Cl4Pd [Cmmm, orthorhombic] / r2SCAN+rVV10 / cell volume 217.3 Å³ / number of formula units Z 2
bcc Ta / PET-OMat-S (machine-learned potential) / cell volume 36.50 Å³ / number of atoms in the cell 2
Ba3O9Ti2Zr [Amm2, orthorhombic] / PET-OMAD-S (machine-learned potential) / unit cell volume (30 atoms) 397.4 Å³
RuZr2 [I4/mmm, tetragonal] / vdW-DF-cx / volume of the conventional unit cell 111.3 Å³ / number of atoms in the cell 6 / volume per atom 18.55 Å³
Co3FePd2 [P3m1, trigonal] / PET-OMat-S (machine-learned potential) / cell volume V 150.7 Å³ / number of formula units Z 2
AuFe2Pd3 [P4/mmm, tetragonal] / EAM (force field) / unit cell volume (6 atoms) 84.78 Å³ / volume per atom 14.13 Å³
AuCsSe2 [P4/mbm, tetragonal] / DFT-HSE06 / conventional cell volume (8 atoms) 267.9 Å³
AsCo2 [P4/nmm, tetragonal] / DFT-r2SCAN / conventional cell volume 73.71 Å³ / number of formula units Z 2
Al2C3N3Ti8 [P-3m1, trigonal] / MACE-MPA-0 (machine-learned potential) / cell volume (Z = 1) 187.5 Å³
La2PdPt [R-3m, rhombohedral] / DFT-r2SCAN / unit cell volume (hexagonal axes, 12 atoms) 326.7 Å³ / volume per atom 27.22 Å³
AgO3P [P2_1/c, monoclinic] / r2SCAN+rVV10 / unit cell volume (Z = 4) 257.6 Å³
CoS5Sb2Sr [P2_12_12_1, orthorhombic] / DFT-r2SCAN / volume of the unit cell (Z = 4) 832.7 Å³
Al4As3InSb2 [I-4m2, tetragonal] / DFT-r2SCAN / unit cell volume 529.9 Å³ / number of formula units Z 2
L12 Co3Nb [Pm-3m, cubic] / DFT-PBE / unit cell volume 48.04 Å³ / number of atoms in the cell 4
CaV2O6 [C2/m] / DFT-PBE / cell volume V 282.0 Å³ / number of atoms in the cell 18
KO6ScSn2 [P4/mmm, tetragonal] / DFT-r2SCAN / unit cell volume (Z = 1) 127.2 Å³
LuSeS [P4/nmm] / vdW-DF3-opt2 / unit-cell volume (6 atoms) 121.0 Å³
Hf5Pb [Cmmm] / HSEsol / cell volume V (12 atoms) 264.4 Å³
WReAl [P4/nmm] / DFT-r2SCAN / volume of the conventional unit cell (6 atoms) 88.98 Å³
Ga3InO6 [Cm, monoclinic] / DFT (LDA) / volume of the conventional unit cell 213.2 Å³ / number of formula units Z 2
MgO6Sn2Zn [R3, rhombohedral] / DFT-PBE / volume of the unit cell (hexagonal axes) 354.6 Å³ / number of atoms in the cell 30 / volume per atom 11.82 Å³
Ca2AuP [Fm-3m] / DFT (LDA) / volume of the unit cell 337.8 Å³ / number of atoms in the cell 16
BiS4Tl2Y [P2/m, monoclinic] / DFT-HSE06 / unit cell volume (8 atoms) 214.1 Å³
As4Ga3In4Sb3 [R3m, rhombohedral] / DFT-HSE06 / volume of the unit cell (hexagonal axes, Z = 3) 1209 Å³ / volume per atom 28.78 Å³
NbWAl6 [C2/m] / DFT-r2SCAN / volume of the conventional unit cell (16 atoms) 244.4 Å³ / volume per atom 15.27 Å³
IrNi5 [C2/m, monoclinic] / DFT-r2SCAN / cell volume (12 atoms) 135.5 Å³
wurtzite AlAs [P63mc] / DFT-PBEsol / cell volume (Z = 2) 91.34 Å³ / volume per atom 22.84 Å³
IrTa3 [Pm-3n, cubic] / TPSS / conventional cell volume 136.0 Å³ / number of formula units Z 2
MgIn2HfO6 [R3] / DFT-PBEsol / unit cell volume (hexagonal axes) 361.9 Å³ / number of formula units Z 3
CuAl5 [P-3m1] / PET-OMat-S (machine-learned potential) / volume of the unit cell (Z = 1) 92.73 Å³
Si2Sr [P4_332, cubic] / WC / cell volume V 276.9 Å³ / number of atoms in the cell 12
TaNb3As4P4 [P1] / PET-MAD-S 1.6 (machine-learned potential) / volume of the unit cell 206.4 Å³ / number of formula units Z 1